Calculated properties

| formula | symmetry | case | theory | result |
|---|---|---|---|---|
| Al-Mo compound Al2Mo | I4/mcm | same cell size and shape as Al2Cu | DFT-PBEsol | mean distance to the nearest neighbour 2.510 Å; mean distance from the Mo site to its 10 nearest neighbours 2.529 Å |
| GaAgGeSe4 | I-4 | - | DFT-r2SCAN | volume 26.1 Å³/atom |